formula & symmetry & system & functional & δ(Sb) relative to InSb [mm/s] & Sb quadrupole interaction eQV_zz [mm/s] & electric field gradient Vzz at Sb [×10²¹ V/m²] & antimony electric field gradient (EFG) asymmetry parameter \\
\hline
AuSbSe & Pc & 121Sb Mössbauer spectrum & r2SCAN+rVV10 & -2.69 & -11.24 & 25.6 & 0.69 \\
La4BiSbTe2 & P2/m & 121Sb Mössbauer spectrum & r2SCAN+rVV10 & 1.21 & -0.64 & 1.47 & 0.01 \\
La10Bi3Sb3 & P-62m & 121Sb Mössbauer spectrum & r2SCAN+rVV10 & 1.25 & -2.30 & 5.25 & 0.83 \\
Zr4C3Sb & P6_3/mmc & 121Sb Mössbauer spectrum & r²SCAN & 0.12 & 10.48 & -23.9 & 0.00 \\